Formula & Symmetry & System & Functional & Result & measured \\
\hline
ordered GeTe$_{0.8}$Se$_{0.2}$ & I4/mmm & - & HSE06 + spin-orbit coupling & effective mass of holes m$_{h}$ along the highest-mass direction 0.041 m0; hole DOS mass m$_{dh}$ 0.14 m0; N$_{v}$ at 300 K 1.3e+18 cm⁻³ & - \\
Au7In3 & P-3c1 & Hg substituting for Au (next to 7 Au and 3 In), 1 in 42 & revTPSS & density of states N(E) averaged over approximately E$_{F}$ ± 0.4 eV 0.249 states/eV per atom & - \\
zinc metagermanate & C2/c & - & r2SCAN meta-GGA & principal EFG component V$_{zz}$ at the Ge site -9.16 ×10²¹ V/m²; EFG asymmetry parameter η at the Ge site 0.35; magnitude of e²qQ/h at the Ge site 43.4 MHz; maximum germanium nuclear quadrupole resonance (NQR) frequency 7.17 MHz & - \\
trigonal MgBr$_{2}$(0001)/monoclinic HfSe$_{3}$(001) heterojunction & - & - & r2SCAN+rVV10 with HSE06 band edges & hole barrier from MgBr$_{2}$ into HfSe$_{3}$ -2.20 eV; electron barrier from HfSe$_{3}$ into MgBr$_{2}$ 2.43 eV & - \\
Sr4Au4In3Ag & P1 & - & GGA-PBEsol & compression modulus 54 GPa & - \\
SrEuZrTiO$_{6}$ & F$\bar{4}$3m & - & r2SCAN meta-GGA & ε′(633 nm) 4.7; optical dielectric constant (imaginary part, 633 nm) 0.00 & - \\
hexagonal vanadium disilicide & - & uniaxial strain ∥ [11$\bar{2}$0]: +1.2% & GGA-PBEsol & density of states N(E) averaged over approximately E$_{F}$ ± 0.2 eV 0.581 states/eV per atom; ΔE vs. the undeformed cell 2.027 meV/atom; longitudinal stress in uniaxial tension (+) or compression (−) 4.346 GPa & - \\
ordered Sc$_{0.25}$In$_{0.5}$Al$_{0.25}$N & R$\bar{3}$m & - & GGA-PBEsol & lattice parameter a 3.167 Å; c 30.91 Å & - \\
In$_{3}$GaSn & P2$_{1}$/m & - & r2SCAN meta-GGA & calculated energy band gap 0.00 eV & - \\
ScTiBe$_{2}$Si$_{2}$ & P$\bar{3}$m1 & - & r2SCAN meta-GGA & ρλ along the worst axis 17.4 ×10⁻¹⁶ Ω m² & - \\
BaLaNO & R3m & (10$\bar{1}$0) biaxial strain, ε = +1.5% & HSE06 hybrid DFT & min. optical phonon freq. at Γ (imag. as negative) 51.74 cm⁻¹ & - \\
Ba$_{2}$BiIrO$_{6}$ & Fm$\bar{3}$m & - & r2SCAN meta-GGA & local magnetic moment on Ir 0.87 Bohr magnetons; local magnetic moment on O 0.12 Bohr magnetons & - \\
anhydrous sodium sulfate-V & - & - & r2SCAN meta-GGA & shear modulus 25 GPa; E-modulus 64 GPa & shear modulus 22.3 GPa (thenardite, single crystal, 298 K, isotropic aggregate value) \\
AgPbSeF & P4/nmm & (001) biaxial strain, ε = +1% & PET-OMAD-S (machine-learned potential) & ΔE vs. the undeformed cell 1.007 meV/atom; average in-plane stress (σ$_{xx}$ + σ$_{yy}$)/2 (tensile > 0) 0.822 GPa & - \\
calcium diantimonide & P2$_{1}$/m & - & PBEsol + spin-orbit coupling & electrical resistivity at 300 K 36.0 uOhm cm & - \\
Ca$_{2}$SnTe$_{3}$ & Immm & electrons in the conduction band & r2SCAN + spin-orbit coupling & max. power factor/τ (T = 300 K) 33 ×10¹⁰ W/(m K² s); max. power factor/τ (T = 600 K) 84 ×10¹⁰ W/(m K² s); max. power factor/τ (T = 900 K) 120 ×10¹⁰ W/(m K² s) & - \\